{"formula": "4H-silicon carbide", "xc": "r²SCAN", "bulk/shear modulus ratio": 1.13, "longitudinal wave velocity [km/s]": 12.4, "transverse elastic wave velocity vt [km/s]": 7.92, "Debye velocity [km/s]": 8.71, "Debye temperature (ΘD) [K]": 1191, "glass limit of κ_lat [W/(m K)]": 3.3, "experiment": "longitudinal speed of sound = 13.5 km/s (4H), Debye temperature = 1300 K (4H, 300 K); SiC (phase not stated): transverse speed of sound = 7.5 km/s (ceramic, 298 K, hot-pressed)"}
{"formula": "orthorhombic Y3ScZn2", "sg": "No. 26", "xc": "r²SCAN", "remark": "metallic, and in good metals electrons carry most of the heat", "bulk/shear modulus ratio": 1.70, "longitudinal wave velocity [km/s]": 4.53, "transverse elastic wave velocity vt [km/s]": 2.60, "Debye velocity [km/s]": 2.89, "Debye temperature (ΘD) [K]": 296, "glass limit of κ_lat [W/(m K)]": 0.64}
{"formula": "rhombohedral Ba2Pd3Au", "sg": "No. 166", "xc": "r²SCAN", "remark": "metallic, and in good metals electrons carry most of the heat", "bulk/shear modulus ratio": 3.12, "longitudinal wave velocity [km/s]": 3.37, "transverse elastic wave velocity vt [km/s]": 1.60, "Debye velocity [km/s]": 1.80, "Debye temperature (ΘD) [K]": 190, "glass limit of κ_lat [W/(m K)]": 0.46}
{"formula": "triclinic Tb2CuGe4O12", "sg": "No. 2", "xc": "r²SCAN", "bulk/shear modulus ratio": 2.36, "longitudinal wave velocity [km/s]": 5.31, "transverse elastic wave velocity vt [km/s]": 2.76, "Debye velocity [km/s]": 3.09, "Debye temperature (ΘD) [K]": 389, "glass limit of κ_lat [W/(m K)]": 1.1}
{"formula": "Rh2PdIn3", "sg": "P4/mmm", "xc": "r²SCAN", "remark": "metallic, and in good metals electrons carry most of the heat", "bulk/shear modulus ratio": 3.30, "longitudinal wave velocity [km/s]": 4.52, "transverse elastic wave velocity vt [km/s]": 2.10, "Debye velocity [km/s]": 2.36, "Debye temperature (ΘD) [K]": 275, "glass limit of κ_lat [W/(m K)]": 0.74}
{"formula": "triclinic barium hexatitanate", "sg": "No. 2", "xc": "r²SCAN", "bulk/shear modulus ratio": 1.96, "longitudinal wave velocity [km/s]": 7.11, "transverse elastic wave velocity vt [km/s]": 3.92, "Debye velocity [km/s]": 4.37, "Debye temperature (ΘD) [K]": 576, "glass limit of κ_lat [W/(m K)]": 1.6}
{"formula": "Ru2Rh3Pt2", "sg": "C2/m", "xc": "r²SCAN", "remark": "metallic, and in good metals electrons carry most of the heat", "bulk/shear modulus ratio": 1.79, "longitudinal wave velocity [km/s]": 5.83, "transverse elastic wave velocity vt [km/s]": 3.30, "Debye velocity [km/s]": 3.67, "Debye temperature (ΘD) [K]": 452, "glass limit of κ_lat [W/(m K)]": 1.2}
{"formula": "monoclinic CuAuTeSe3", "sg": "No. 11", "xc": "r²SCAN", "bulk/shear modulus ratio": 1.61, "longitudinal wave velocity [km/s]": 3.00, "transverse elastic wave velocity vt [km/s]": 1.75, "Debye velocity [km/s]": 1.94, "Debye temperature (ΘD) [K]": 199, "glass limit of κ_lat [W/(m K)]": 0.43}
{"formula": "Cs4BiSbCl12", "sg": "I41/amd", "xc": "r²SCAN+rVV10", "bulk/shear modulus ratio": 1.90, "longitudinal wave velocity [km/s]": 2.55, "transverse elastic wave velocity vt [km/s]": 1.42, "Debye velocity [km/s]": 1.58, "Debye temperature (ΘD) [K]": 150, "glass limit of κ_lat [W/(m K)]": 0.30}
{"formula": "monoclinic C16H19OP", "sg": "No. 7", "xc": "r²SCAN+rVV10", "bulk/shear modulus ratio": 1.80, "longitudinal wave velocity [km/s]": 4.12, "transverse elastic wave velocity vt [km/s]": 2.32, "Debye velocity [km/s]": 2.59, "Debye temperature (ΘD) [K]": 369, "glass limit of κ_lat [W/(m K)]": 1.1}
{"formula": "tetragonal Ag2CuInS4", "sg": "No. 82", "xc": "r²SCAN", "remark": "metallic, and in good metals electrons carry most of the heat", "bulk/shear modulus ratio": 6.01, "longitudinal wave velocity [km/s]": 4.10, "transverse elastic wave velocity vt [km/s]": 1.51, "Debye velocity [km/s]": 1.72, "Debye temperature (ΘD) [K]": 183, "glass limit of κ_lat [W/(m K)]": 0.51}
{"formula": "monoclinic Ca3Pt2As4", "sg": "No. 12", "xc": "r²SCAN", "remark": "metallic, and in good metals electrons carry most of the heat", "bulk/shear modulus ratio": 2.14, "longitudinal wave velocity [km/s]": 4.26, "transverse elastic wave velocity vt [km/s]": 2.28, "Debye velocity [km/s]": 2.55, "Debye temperature (ΘD) [K]": 272, "glass limit of κ_lat [W/(m K)]": 0.63}
{"formula": "monoclinic Y2Ni2Ga", "sg": "No. 15", "xc": "r²SCAN", "remark": "metallic, and in good metals electrons carry most of the heat", "bulk/shear modulus ratio": 2.66, "longitudinal wave velocity [km/s]": 4.69, "transverse elastic wave velocity vt [km/s]": 2.35, "Debye velocity [km/s]": 2.63, "Debye temperature (ΘD) [K]": 297, "glass limit of κ_lat [W/(m K)]": 0.75}
{"formula": "monoclinic NiPt3B2", "sg": "No. 6", "xc": "r²SCAN", "remark": "metallic, and in good metals electrons carry most of the heat", "bulk/shear modulus ratio": 3.34, "longitudinal wave velocity [km/s]": 4.50, "transverse elastic wave velocity vt [km/s]": 2.08, "Debye velocity [km/s]": 2.34, "Debye temperature (ΘD) [K]": 303, "glass limit of κ_lat [W/(m K)]": 0.91}
{"formula": "trigonal Y6NiSi2S14", "sg": "No. 143", "xc": "r²SCAN", "bulk/shear modulus ratio": 2.09, "longitudinal wave velocity [km/s]": 5.52, "transverse elastic wave velocity vt [km/s]": 2.98, "Debye velocity [km/s]": 3.33, "Debye temperature (ΘD) [K]": 361, "glass limit of κ_lat [W/(m K)]": 0.85}
{"formula": "orthorhombic Y2Mg2Cu", "sg": "No. 72", "xc": "r²SCAN", "remark": "metallic, and in good metals electrons carry most of the heat", "bulk/shear modulus ratio": 2.43, "longitudinal wave velocity [km/s]": 4.31, "transverse elastic wave velocity vt [km/s]": 2.22, "Debye velocity [km/s]": 2.49, "Debye temperature (ΘD) [K]": 256, "glass limit of κ_lat [W/(m K)]": 0.58}
{"formula": "tetragonal CuHg2GaTe4", "sg": "No. 82", "xc": "r²SCAN+rVV10", "bulk/shear modulus ratio": 2.60, "longitudinal wave velocity [km/s]": 3.25, "transverse elastic wave velocity vt [km/s]": 1.64, "Debye velocity [km/s]": 1.84, "Debye temperature (ΘD) [K]": 175, "glass limit of κ_lat [W/(m K)]": 0.37}
{"formula": "monoclinic SrCuNiF6", "sg": "No. 5", "xc": "r²SCAN+U", "bulk/shear modulus ratio": 2.95, "longitudinal wave velocity [km/s]": 4.95, "transverse elastic wave velocity vt [km/s]": 2.39, "Debye velocity [km/s]": 2.69, "Debye temperature (ΘD) [K]": 332, "glass limit of κ_lat [W/(m K)]": 0.93}
{"formula": "monoclinic OsC3O3I2", "sg": "No. 12", "xc": "r²SCAN+rVV10", "bulk/shear modulus ratio": 1.75, "longitudinal wave velocity [km/s]": 2.02, "transverse elastic wave velocity vt [km/s]": 1.15, "Debye velocity [km/s]": 1.28, "Debye temperature (ΘD) [K]": 137, "glass limit of κ_lat [W/(m K)]": 0.31}
{"formula": "orthorhombic Ti3CoAu", "sg": "No. 63", "xc": "r²SCAN", "remark": "metallic, and in good metals electrons carry most of the heat", "bulk/shear modulus ratio": 2.40, "longitudinal wave velocity [km/s]": 4.99, "transverse elastic wave velocity vt [km/s]": 2.58, "Debye velocity [km/s]": 2.89, "Debye temperature (ΘD) [K]": 345, "glass limit of κ_lat [W/(m K)]": 0.91}
{"formula": "Mn4CuAl5", "sg": "P4/mmm", "xc": "r²SCAN", "remark": "metallic, and in good metals electrons carry most of the heat", "bulk/shear modulus ratio": 1.30, "longitudinal wave velocity [km/s]": 6.43, "transverse elastic wave velocity vt [km/s]": 3.97, "Debye velocity [km/s]": 4.38, "Debye temperature (ΘD) [K]": 545, "glass limit of κ_lat [W/(m K)]": 1.4}
{"formula": "tetragonal Ba2In4GaAl3", "sg": "No. 115", "xc": "r²SCAN", "remark": "metallic, and in good metals electrons carry most of the heat", "bulk/shear modulus ratio": 1.90, "longitudinal wave velocity [km/s]": 3.79, "transverse elastic wave velocity vt [km/s]": 2.10, "Debye velocity [km/s]": 2.34, "Debye temperature (ΘD) [K]": 234, "glass limit of κ_lat [W/(m K)]": 0.50}
{"formula": "hexagonal NdAgSn", "sg": "No. 186", "xc": "r²SCAN", "remark": "metallic, and in good metals electrons carry most of the heat", "bulk/shear modulus ratio": 1.71, "longitudinal wave velocity [km/s]": 4.01, "transverse elastic wave velocity vt [km/s]": 2.30, "Debye velocity [km/s]": 2.55, "Debye temperature (ΘD) [K]": 259, "glass limit of κ_lat [W/(m K)]": 0.55}
{"formula": "tetragonal Li4NpO5", "sg": "No. 87", "xc": "r²SCAN", "bulk/shear modulus ratio": 1.54, "longitudinal wave velocity [km/s]": 5.38, "transverse elastic wave velocity vt [km/s]": 3.18, "Debye velocity [km/s]": 3.52, "Debye temperature (ΘD) [K]": 490, "glass limit of κ_lat [W/(m K)]": 1.4}